Simulation summary

We ran r²SCAN+SOC on Pt2Pd3Li (P4/mmm) and found that its unit cell volume (6 atoms) is 86.49 Å³ and its volume per atom is 14.41 Å³.